First-principles data

r2SCAN gives Hf6Rh5Ir (space group Immm) a mean Hf Bader volume of 13.1 Å3, a mean Rh Bader volume of 20.9 Å3 and a mean Ir Bader volume of 24.1 Å3.
r²SCAN+U gives cubic PuNpRb2O6 (space group Fm-3m) a ΔHf of -2.9 eV/atom.
N12 predicts that orthorhombic Cu3BaO4 (space group Cmmm) has a ΔHf of -1.1 eV/atom.
r2SCAN predicts that Au2In3 (space group P63/mmc) has a shortest Au–In bond length of 2.77 Å.
PBEsol predicts that hcp V (space group P63/mmc) has a lowest zone-center optical phonon frequency (negative if imaginary) of -130.4 cm⁻¹.
r2SCAN predicts that a Heusler SnPd2Ho(110) slab (top layer SnPd2Ho, then SnPd2Ho) has a γ_surf of 1.1 J/m².
r²SCAN with HSE06 band edges gives the v_O defect in orthorhombic Al2Ba2O5 (space group Imma) (4c site at fractional coordinates (0.25, 0.25, 0.25), growth optimized for forming this defect) (remark: further charges may be stable; The perfect crystal gains by a distortion that a defect or a carrier set off in another calculation, so it is probably unstable at 0 K, and these numbers are for the undistorted form; From another starting structure this defect rearranged the whole cell, so a lower form exists, its energies are upper limits, and its levels may be wrong) a formation energy at the VBM for charge state +2 of -3.15 eV, a formation energy at the VBM for charge state +1 of -1.25 eV and a formation energy at the VBM for charge state 0 of 1.14 eV.
r2SCAN predicts that an orthorhombic K2CuC2O6(010) slab (space group Fdd2) (top layer O, then O, a half layer of C and KO) has a magnetic moment within the atomic spheres of the uppermost Cu atoms of 0.61 μB.
r²SCAN+rVV10 predicts that monoclinic PaCaCs2S4 (space group P2/m) has a theoretical bandgap of 0.5 eV.
r2SCAN predicts that Mg2InOsO6 (space group R3) has a density of states effective mass for electrons of 2.1 m₀, a NC (300 K) of 7.6e+19 per cm³, a separation between the lowest conduction band and the next one of the same spin of 0.26 eV, an effective hole mass of 5.7 m₀, a valence band DOS mass of 6.2 m₀ and an effective density of states at the valence band edge at 300 K of 3.8e+20 per cm³.
r²SCAN+U gives Y3MoO7 (space group C2221) a shortest Mo–O bond length of 1.92 Å and a shortest Y–O bond length of 2.20 Å.
vdW-DF3-opt1 predicts that trigonal W6Nb7O30 (space group P3) has a volume of 13 A^3/atom.
PBEsol predicts that orthorhombic ZnScHo (space group Pnma) has a K0 of 64 GPa.
r²SCAN+rVV10 gives K2Na2TeS (space group P4mm) an energy above the convex hull of 36 meV atom⁻¹, a crystal binding energy relative to isolated atoms of 2.84 eV/atom, a mass per unit volume of 2.64 g/cc and a ΔEf with SOC of -1.219 eV/atom.
r²SCAN+rVV10 predicts that orthorhombic Bi4Pd4Ba3 (space group Immm) has a density of states at the Fermi level with spin-orbit coupling of 0.44 per eV per atom.
r²SCAN+rVV10 predicts that monoclinic Sc2YCs3Se6 (space group C2/m) has a number of 5p electrons per cesium atom in filled states of 6.0, a centroid of the occupied Cs 5p PDOS (E_VBM = 0) of -8.63 eV, a number of 4d electrons per yttrium atom in filled states of 1.8, a number of 3d electrons per scandium atom in filled states of 1.6, a number of 4p electrons per selenium atom in filled states of 4.9 and a centroid of the occupied Se 4p PDOS (E_VBM = 0) of -1.73 eV.